MgCdSn2P4 [I-4] / r²SCAN+rVV10 / linear pressure coefficient of E_g 81.7 meV/GPa / computed band-gap deformation potential dE_g/d ln V -5.39 eV / computed volume deformation potential of the minimum direct band gap -5.39 eV / inverse volume compressibility 65.9 GPa
K2ZnNiF6 [Fm-3m] / r²SCAN+U shifted to the HSE06 gap / threshold energy for direct absorption of 10 per micrometer 7.16 eV / direct absorption coefficient at 589 nm 0.00 per μm / ideal solar cell efficiency for a 0.5 μm thick absorber with direct absorption only 0.0 %
La3CuSiS7(11-20) slab [P63], outermost layer half a plane of Cu2Si2S2, subsurface 2 S, from the bulk band edges / HSE06 / surface electron affinity 3.29 eV
LaMgAg4In2 [R-3m] / r²SCAN / G 22.2 GPa / Young's modulus 60.3 GPa / Poisson ratio 0.36 / theoretical density 7.89 g/cm³ / inverse volume compressibility 68.2 GPa / elastic anisotropy index Aᵁ 2.1
Ca2MnO4 [Cmce] / HSE06 / computed band gap 2.70 eV
Fe8Pt [I4/mmm] / r²SCAN (remark: metallic, and in good metals electrons carry most of the heat) / carrier thermal conductivity LσT at room temperature calculated with PBEsol 81 W/(m K) / Pugh's ratio B/G 2.66 / longitudinal wave speed c_L 5.45 km/s / S-wave velocity V_S 2.72 km/s / Debye-averaged speed of sound 3.06 km/s / Debye temperature T_D 395 K / κ_ph,min 1.1 W/(m K)
PuMg2H7 [P41212] / r²SCAN / m_e* 9.10 mₑ
Sr8PdGe2 [C2/m] / r²SCAN / Sr 4d partial density of states at the Fermi level per eV per Sr atom 0.42 / Pd 4d partial density of states at the Fermi level per eV per Pd atom 0.12 / Ge 4s partial density of states at the Fermi level per eV per Ge atom 0.008 / Ge 4p partial density of states at the Fermi level per eV per Ge atom 0.14